Calculated properties

Q: What does hybrid DFT (HSE06) give for praseodymium chromite (R-3c) (remark: another spin order may be lower)?
A: The total magnetic moment is 5.0 μB/formula unit.